Computed values

compound & symmetry & theory & remark & result \\
\hline
Cu$_{3}$CoTi$_{4}$ & I4mm, tetragonal & PBEsol & - & unit cell volume (Z = 2) 216.9 Å³ \\
β-tin Si & - & MACE-MPA-0 (machine-learned potential) & - & volume of the conventional unit cell 60.71 Å³; number of atoms in the cell 4 \\
Hg$_{4}$CdSe$_{3}$STe & C222$_{1}$, orthorhombic & Stillinger-Weber (force field) & - & unit-cell volume 1137 Å³; number of formula units Z 4 \\
Rh$_{2}$YSi$_{2}$ & I4/mmm, tetragonal & PET-MAD-S 1.6 (machine-learned potential) & - & cell volume 162.5 Å³; number of formula units Z 2; volume per atom 16.25 Å³ \\
D022 Pd$_{3}$V & - & PBEsol & not the ground state & unit cell volume (Z = 2) 112.0 Å³; volume per atom 14.01 Å³ \\
SnIrTa & F$\bar{4}$3m, cubic & HSE06 & - & unit-cell volume (Z = 4) 235.7 Å³; volume per atom 19.64 Å³ \\
WZ GaAs & - & GFN1-xTB (tight binding) & - & unit cell volume 96.27 Å³; number of atoms in the cell 4 \\
BaTe$_{4}$O$_{9}$ & C2/c, monoclinic & r2SCAN+rVV10 & - & volume of the conventional unit cell 1852 Å³; number of formula units Z 8; volume per atom 16.54 Å³ \\
Au8In2Sb & C2/m & PET-MAD-S 1.6 (machine-learned potential) & - & volume of the conventional unit cell 443.6 Å³; number of atoms in the cell 22 \\
C$_{20}$H$_{10}$Cl$_{8}$O$_{4}$ & P$\bar{1}$, triclinic & rVV10 & - & unit cell volume 531.7 Å³; number of atoms in the cell 42 \\
SnGeO$_{3}$ & Cmcm, orthorhombic & r2SCAN & - & conventional cell volume (20 atoms) 259.0 Å³ \\
HfSrO$_{3}$ & R$\bar{3}$c, rhombohedral & MS-B86bl & - & unit cell volume (hexagonal axes, Z = 6) 416.5 Å³ \\